Simulation summary

r2SCAN predicts that Rh5Sn [Cmmm] has a unit cell volume of 175.6 Å³ and a number of atoms in the cell of 12. r2SCAN predicts that CeP₅ [P2₁/m, no. 11] has a conventional cell volume of 254.3 Å³, a number of atoms in the cell of 12 and a volume per atom of 21.19 Å³. optB88-vdW predicts that K3Nb2BiO9 [P-3m1] has a conventional cell volume (15 atoms) of 206.2 Å³ and a volume per atom of 13.75 Å³. PET-OMat-S (machine-learned potential) predicts that Sn₄As₇N [R3, no. 146] has a unit cell volume (hexagonal axes) of 854.4 Å³ and a number of atoms in the cell of 36. r2SCAN+rVV10 gives La₄BiNSe₂ [Cmcm, no. 63] a cell volume (Z = 4) of 929.0 Å³. r2SCANh+SOC predicts that CaSe₃ [Pc, no. 7] has a volume of the conventional unit cell (8 atoms) of 210.1 Å³. r2SCAN+rVV10 gives K2NaInBr6 [P21/c] a unit cell volume of 615.4 Å³ and a number of atoms in the cell of 20. optB88-vdW predicts that CrB-type niobium monoboride [Cmcm, no. 63] has a unit cell volume of 92.21 Å³ and a number of formula units Z of 4. PET-OMat-S (machine-learned potential) gives FeCoCd [P3m1, no. 156] a unit cell volume of 85.31 Å³ and a number of formula units Z of 2. PBE predicts that ErNi₂Sb₂ [P4/nmm, no. 129] has a unit cell volume (Z = 2) of 193.3 Å³. PET-OMAD-S (machine-learned potential) gives NaZnSb (sodium zinc antimonide) [P4/nmm, no. 129] a unit-cell volume (6 atoms) of 142.8 Å³. r2SCAN+rVV10 predicts that KBa₂O [Cmme, no. 67] has a unit cell volume of 874.2 Å³ and a number of formula units Z of 4. PBEsol predicts that PbHgF₃ [R3c, no. 161] has a unit cell volume (hexagonal axes) of 514.9 Å³, a number of atoms in the cell of 30 and a volume per atom of 17.16 Å³. PBEsol gives AgSrLaTeO₆ [F4̄3m, no. 216] a cell volume of 561.6 Å³ and a number of formula units Z of 4. r2SCAN predicts that Mg4CdS5 [I-4m2] has a cell volume V of 464.0 Å³ and a number of formula units Z of 2. PBEsol predicts that Sc₂Zr₃S₇ [P1̄, no. 2] has a unit cell volume (Z = 1) of 230.8 Å³ and a volume per atom of 19.23 Å³. HSE06 predicts that Mo₅Ru₃Ni₂ [Cm, no. 8] has a unit cell volume of 275.8 Å³ and a number of atoms in the cell of 20. r2SCAN+rVV10 gives NiRuSb₂ [P2₁/m, no. 11] a volume of the conventional unit cell (Z = 2) of 141.6 Å³. PET-OMAD-S (machine-learned potential) gives MoAl5 [P6322] a unit cell volume (Z = 2) of 181.5 Å³. PBEsol gives V₅ReRu₄ [P4/mmm, no. 123] a cell volume V (10 atoms) of 132.1 Å³. PET-OMAD-S (machine-learned potential) predicts that Sn6Pb2TeSe7 [I4/mmm] has a unit cell volume (32 atoms) of 884.2 Å³. MACE-MPA-0 (machine-learned potential) gives Nb₃Co₄Ge₂Si₂ [Immm, no. 71] a unit-cell volume of 300.2 Å³ and a number of atoms in the cell of 22. PBEsol predicts that Mg₂HfO₄ [C2/m, no. 12] has a volume of the conventional unit cell of 177.2 Å³ and a number of formula units Z of 2. SevenNet-0 (machine-learned potential) predicts that PdPtSe₂ [P3̄m1, no. 164] has a unit-cell volume of 76.51 Å³ and a number of atoms in the cell of 4. r2SCAN predicts that AuCu₂Al [Pmmm, no. 47] has a unit cell volume (4 atoms) of 54.86 Å³. PBEsol predicts that VCrMoMn [P4₂/mmc, no. 131] has a unit cell volume of 99.52 Å³, a number of formula units Z of 2 and a volume per atom of 12.44 Å³. r2SCAN predicts that Cd₆BeCoCr₁₆S₃₂ [P3m1, no. 156] has a cell volume V (56 atoms) of 1051 Å³. MACE-MPA-0 (machine-learned potential) predicts that K4NiPdTe4 [C2/m] has a volume of the unit cell of 665.2 Å³, a number of formula units Z of 2 and a volume per atom of 33.26 Å³. PET-OMat-S (machine-learned potential) predicts that Ni₂GeSb [P6̄m2, no. 187] has a unit cell volume of 63.29 Å³ and a number of atoms in the cell of 4. rVV10 gives ScSnGeSbSe₅ [P3m1, no. 156] a unit cell volume (9 atoms) of 236.1 Å³. r2SCAN gives K₂OsO₂Cl₄ [I4/mmm, no. 139] a cell volume V of 426.8 Å³ and a number of formula units Z of 2. PBEsol predicts that AsB₃O₆ [C2, no. 5] has a unit-cell volume (Z = 2) of 218.4 Å³.